| Compound | Method | Closest atomic contact across the interface [Å] | Interface dipole barrier [eV] |
|---|---|---|---|
| Pnnm CrB₄(001) on top of R3m MoS₂(0001) | r2SCAN+rVV10 | 2.43 | -0.19 |